{"compound": "strontium lanthanum hafnium oxide SrLa2HfO6", "space_group": "R3", "system": "conduction electrons", "method": "r2SCAN + spin-orbit coupling", "Seebeck coefficient at 300 K (doping 1e+18 per cm³) [μV/K]": -442, "Seebeck coefficient at 300 K (doping 1e+19 per cm³) [μV/K]": -249, "Seebeck coefficient at 300 K (doping 1e+20 per cm³) [μV/K]": -91, "Seebeck coefficient at 300 K (doping 1e+21 per cm³) [μV/K]": -48}
{"compound": "alpha-cristobalite SiO2", "space_group": "P41212", "system": "holes", "method": "HSE06 + spin-orbit coupling", "Seebeck coefficient at 300 K (doping 1e+18 per cm³) [μV/K]": 595, "Seebeck coefficient at 300 K (doping 1e+19 per cm³) [μV/K]": 398, "Seebeck coefficient at 300 K (doping 1e+20 per cm³) [μV/K]": 216, "Seebeck coefficient at 300 K (doping 1e+21 per cm³) [μV/K]": 119}
{"compound": "Na3NpO4(OH)2", "space_group": "Fdd2", "system": "conduction electrons", "method": "HSE06 + spin-orbit coupling", "remark": "The electrons are so heavy that they may hop rather than move in bands, which the calculation assumes", "Seebeck coefficient at 300 K (doping 1e+18 per cm³) [μV/K]": -812, "Seebeck coefficient at 300 K (doping 1e+19 per cm³) [μV/K]": -614, "Seebeck coefficient at 300 K (doping 1e+20 per cm³) [μV/K]": -414, "Seebeck coefficient at 300 K (doping 1e+21 per cm³) [μV/K]": -210}
{"compound": "Cd2Ta2O7", "space_group": "Fd-3m", "system": "holes", "method": "r2SCAN + spin-orbit coupling", "Seebeck coefficient at 300 K (doping 1e+18 per cm³) [μV/K]": 773, "Seebeck coefficient at 300 K (doping 1e+19 per cm³) [μV/K]": 574, "Seebeck coefficient at 300 K (doping 1e+20 per cm³) [μV/K]": 376, "Seebeck coefficient at 300 K (doping 1e+21 per cm³) [μV/K]": 176}
{"compound": "zirconium nickel arsenide Zr2NiAs2", "space_group": "P6_3/mmc", "system": "conduction electrons", "method": "r2SCAN + spin-orbit coupling", "remark": "The undoped crystal's own electrons and holes change the coefficient by 10 μV/K or more up to 10²¹ per cm³ at 300 K, up to 10²¹ at 600 K and up to 10²¹ at 900 K, and the second set's often at heavier doping and lower temperature too. Those values hang on the overlap, and on giving electrons and holes the same relaxation time. r2SCAN can close a real gap. HSE06 gives these bands no gap", "Seebeck coefficient at 300 K (doping 1e+18 per cm³) [μV/K]": -16, "Seebeck coefficient at 300 K (doping 1e+19 per cm³) [μV/K]": -17, "Seebeck coefficient at 300 K (doping 1e+20 per cm³) [μV/K]": -17, "Seebeck coefficient at 300 K (doping 1e+21 per cm³) [μV/K]": -23}
{"compound": "lanthanum bismuth indium oxide La2BiInO7", "space_group": "Imma", "system": "p-type conduction", "method": "HSE06 + spin-orbit coupling", "Seebeck coefficient at 300 K (doping 1e+18 per cm³) [μV/K]": 543, "Seebeck coefficient at 300 K (doping 1e+19 per cm³) [μV/K]": 347, "Seebeck coefficient at 300 K (doping 1e+20 per cm³) [μV/K]": 165, "Seebeck coefficient at 300 K (doping 1e+21 per cm³) [μV/K]": 54}
{"compound": "ordered Mg0.75Zn0.25O", "space_group": "Pmmm", "system": "conduction electrons", "method": "HSE06 + spin-orbit coupling", "Seebeck coefficient at 300 K (doping 1e+18 per cm³) [μV/K]": -352, "Seebeck coefficient at 300 K (doping 1e+19 per cm³) [μV/K]": -167, "Seebeck coefficient at 300 K (doping 1e+20 per cm³) [μV/K]": -47}
{"compound": "yttrium sesquicarbide (Y2C3)", "space_group": "I-43d", "system": "conduction electrons", "method": "HSE06 + spin-orbit coupling", "Seebeck coefficient at 300 K (doping 1e+18 per cm³) [μV/K]": -11, "Seebeck coefficient at 300 K (doping 1e+19 per cm³) [μV/K]": -11, "Seebeck coefficient at 300 K (doping 1e+20 per cm³) [μV/K]": -17, "Seebeck coefficient at 300 K (doping 1e+21 per cm³) [μV/K]": -31}
{"compound": "magnesium chromate (MgCrO4)", "space_group": "C2/m", "system": "p-type conduction", "method": "r2SCAN + spin-orbit coupling", "remark": "The holes are so heavy that they may hop rather than move in bands, which the calculation assumes", "Seebeck coefficient at 300 K (doping 1e+18 per cm³) [μV/K]": 763, "Seebeck coefficient at 300 K (doping 1e+19 per cm³) [μV/K]": 564, "Seebeck coefficient at 300 K (doping 1e+20 per cm³) [μV/K]": 366, "Seebeck coefficient at 300 K (doping 1e+21 per cm³) [μV/K]": 165}
{"compound": "orthorhombic tantalum(V) nitride", "system": "p-type conduction", "method": "HSE06 + spin-orbit coupling", "Seebeck coefficient at 300 K (doping 1e+18 per cm³) [μV/K]": 531, "Seebeck coefficient at 300 K (doping 1e+19 per cm³) [μV/K]": 335, "Seebeck coefficient at 300 K (doping 1e+20 per cm³) [μV/K]": 158, "Seebeck coefficient at 300 K (doping 1e+21 per cm³) [μV/K]": 39}
{"compound": "magnesium zirconium oxide Mg6ZrO8", "space_group": "Fm-3m", "system": "conduction electrons", "method": "r2SCAN + spin-orbit coupling", "Seebeck coefficient at 300 K (doping 1e+18 per cm³) [μV/K]": -369, "Seebeck coefficient at 300 K (doping 1e+19 per cm³) [μV/K]": -182, "Seebeck coefficient at 300 K (doping 1e+20 per cm³) [μV/K]": -50, "Seebeck coefficient at 300 K (doping 1e+21 per cm³) [μV/K]": -72}
{"compound": "lithium hexahydridoplatinate(IV) (Li2PtH6)", "space_group": "Fm-3m", "system": "p-type conduction", "method": "r2SCAN + spin-orbit coupling", "Seebeck coefficient at 300 K (doping 1e+18 per cm³) [μV/K]": 709, "Seebeck coefficient at 300 K (doping 1e+19 per cm³) [μV/K]": 512, "Seebeck coefficient at 300 K (doping 1e+20 per cm³) [μV/K]": 319, "Seebeck coefficient at 300 K (doping 1e+21 per cm³) [μV/K]": 149}